Computed values

r²SCAN run on tetragonal Sc2Au2Sn in P4/mbm finished: λ_dip (reflectance) = 540 nm, dip reflectivity R_dip = 57 %
r²SCAN run on tetragonal La2ScAg3 in P4/mmm finished: average Bader volume per La atom = 24.8 Å3, average Bader volume per Sc atom = 12.6 Å3, average Bader volume per Ag atom = 28.9 Å3
r²SCAN run on monoclinic Ba3Zn6Si4TeO20 in C2/m, (100) facet, terminated by 2 O, with O beneath, from the bulk band edges finished: surface EA = 3.9 eV
MS-PBEl run on hexagonal V2NSb in P63/mmc finished: ΔE_f = -0.5 eV per atom
HSE06 run on LaPdO3 in R-3c finished: computed band gap = 0.0 eV
r2SCAN+U+rVV10 run on monoclinic Pb2MnSnBr8 in P2/m finished: electron m* at 7° relative to [10−1] = 0.67 mₑ, conduction-band effective mass along b = 0.98 mₑ, electron m* at 11° relative to [101] = 3.3 mₑ
r2SCAN+rVV10 run on monoclinic C4H8Cl2NpO3 in C2/c finished: magnetic moment = 0.0 μ_B/atom
HSE06 run on monoclinic Cs3Ca(AsO4)2 in C2/m finished: computed band gap = 1.5 eV